First-principles data

Pr3WO6Cl3 in P6_3/m; DFT (r2SCAN); electrons per atom (filled shells, Cl 3p): 5.4; band centre from the valence band top (filled shells, Cl 3p): -1.73 eV
TiRhIn in P4/mmm; DFT (r2SCAN); electrons per atom (filled shells, In 5p): 2.3; band centre from the Fermi level (filled shells, In 5p): -3.64 eV